Calculated properties

DFT (r2SCAN) gives In3 Ni7 in C2/m, No. 12 a product of resistivity and electron mean free path along the least favourable axis of 29.5 ×10⁻¹⁶ Ω m².

DFT (r2SCAN) gives Ca2Au8Sn in C2/m a product of resistivity and electron mean free path along the least favourable axis of 22.0 ×10⁻¹⁶ Ω m².

r2SCAN+rVV10 gives Bi4 Hf3 Zr1 in Pmmn, No. 59 a product of resistivity and electron mean free path along the least favourable axis of 20.5 ×10⁻¹⁶ Ω m².

r2SCAN+rVV10 predicts that Co1 P1 Sr1 Zn1 in P4/nmm, No. 129 has a product of resistivity and electron mean free path along the least favourable axis of 45.8 ×10⁻¹⁶ Ω m² and a current spin polarization of 9 %.

DFT (r2SCAN) gives Ir1 Mn1 Rh1 W1 in Pmmm, No. 47 a product of resistivity and electron mean free path along the least favourable axis of 8.91 ×10⁻¹⁶ Ω m² and a current spin polarization of -34 %.

DFT (r2SCAN) gives Cu3 Pd4 V2 in C2/m, No. 12 a product of resistivity and electron mean free path along the least favourable axis of 34.3 ×10⁻¹⁶ Ω m².

DFT (r2SCAN) predicts that Au3 Sc1 Zr2 in Cmmm, No. 65 has a product of resistivity and electron mean free path along the least favourable axis of 28.2 ×10⁻¹⁶ Ω m² and a current spin polarization of -7 %.

DFT (r2SCAN) gives Mg2Ir5BeB2 in P4/mbm a product of resistivity and electron mean free path along the least favourable axis of 25.6 ×10⁻¹⁶ Ω m².

r2SCAN+rVV10 gives La4 S3 Te2 in Cmce, No. 64 a product of resistivity and electron mean free path along the least favourable axis of 191 ×10⁻¹⁶ Ω m².

DFT (r2SCAN) gives Y3WAl3Ge2 in P-62m a product of resistivity and electron mean free path along the least favourable axis of 66.9 ×10⁻¹⁶ Ω m².

DFT (r2SCAN) gives Pt2 Si4 Sr3 in C2/m, No. 12 a product of resistivity and electron mean free path along the least favourable axis of 257 ×10⁻¹⁶ Ω m².

DFT (r2SCAN) predicts that Ac1 Ga3 Sr1 in Cmcm, No. 63 has a product of resistivity and electron mean free path along the least favourable axis of 176 ×10⁻¹⁶ Ω m².

DFT (r2SCAN) predicts that La2MoMnSi2C in Cm has a product of resistivity and electron mean free path along the least favourable axis of 53.3 ×10⁻¹⁶ Ω m².

DFT (r2SCAN) gives Al1 Pt2 Si1 in P21/m, No. 11 a product of resistivity and electron mean free path along the least favourable axis of 16.5 ×10⁻¹⁶ Ω m².

DFT (r2SCAN) predicts that Ge1 Mg2 Pt1 in P21/m, No. 11 has a product of resistivity and electron mean free path along the least favourable axis of 18.1 ×10⁻¹⁶ Ω m².

DFT (r2SCAN) predicts that In4 Rh5 Zr1 in P4/mmm, No. 123 has a product of resistivity and electron mean free path along the least favourable axis of 43.2 ×10⁻¹⁶ Ω m².

DFT (r2SCAN) predicts that BaCa4 in R-3m has a product of resistivity and electron mean free path along the least favourable axis of 57.6 ×10⁻¹⁶ Ω m².

DFT (r2SCAN) gives Ni1 Si1 Y2 in Amm2, No. 38 a product of resistivity and electron mean free path along the least favourable axis of 60.5 ×10⁻¹⁶ Ω m².

DFT (r2SCAN) gives Hf4 In1 Ti1 in C2/m, No. 12 a product of resistivity and electron mean free path along the least favourable axis of 22.9 ×10⁻¹⁶ Ω m² and a current spin polarization of 12 %.

DFT (r2SCAN) gives TbPdTl in P-62m a product of resistivity and electron mean free path along the least favourable axis of 32.2 ×10⁻¹⁶ Ω m².

DFT (r2SCAN) gives Ga4 Ir2 Y1 Zr1 in Amm2, No. 38 a product of resistivity and electron mean free path along the least favourable axis of 23.2 ×10⁻¹⁶ Ω m².

DFT (r2SCAN) predicts that Mn2CoGe in P4/mmm has a product of resistivity and electron mean free path along the least favourable axis of 15.3 ×10⁻¹⁶ Ω m² and a current spin polarization of 88 %.

DFT (r2SCAN) predicts that Cu1 Fe5 Ni6 in Cmmm, No. 65 has a product of resistivity and electron mean free path along the least favourable axis of 12.0 ×10⁻¹⁶ Ω m² and a current spin polarization of 75 %.

r2SCAN+rVV10 predicts that Ba2 La1 Se3 in P-3m1, No. 164 has a product of resistivity and electron mean free path along the least favourable axis of 120 ×10⁻¹⁶ Ω m².

DFT (r2SCAN) gives Al3 Ti2 V1 in Cmmm, No. 65 a product of resistivity and electron mean free path along the least favourable axis of 23.0 ×10⁻¹⁶ Ω m².

DFT (r2SCAN) predicts that Al5 La4 Sr1 in P4/mmm, No. 123 has a product of resistivity and electron mean free path along the least favourable axis of 47.4 ×10⁻¹⁶ Ω m².

DFT (r2SCAN) predicts that Ir2 Sc7 Te2 in Imm2, No. 44 has a product of resistivity and electron mean free path along the least favourable axis of 226 ×10⁻¹⁶ Ω m².

r2SCAN+rVV10 predicts that Ba1 Cu1 Sb1 in P63/mmc, No. 194 has a product of resistivity and electron mean free path along the least favourable axis of 544 ×10⁻¹⁶ Ω m².

DFT (r2SCAN) predicts that In2 N2 Ti3 Zr1 in P3m1, No. 156 has a product of resistivity and electron mean free path along the least favourable axis of 38.5 ×10⁻¹⁶ Ω m².

r2SCAN+rVV10 gives Y5BTe2 in Pbam a product of resistivity and electron mean free path along the least favourable axis of 53.1 ×10⁻¹⁶ Ω m² and a current spin polarization of -5 %.

DFT (r2SCAN) gives Al1 In2 Sr2 in C2/m, No. 12 a product of resistivity and electron mean free path along the least favourable axis of 86.0 ×10⁻¹⁶ Ω m².

DFT (r2SCAN) gives Ba3Pt2Ag4 in C2/m a product of resistivity and electron mean free path along the least favourable axis of 57.0 ×10⁻¹⁶ Ω m².